First-principles data

At the r²SCAN+rVV10 level, CsNi8Cu12Te4 (P4/mmm, tetragonal) shows a volume of the unit cell (25 atoms) of 419.5 Å³.
At the r2SCAN level, La2Pt3Ge (Fmmm, orthorhombic) shows a cell volume (Z = 8) of 1098 Å³ and a volume per atom of 22.88 Å³.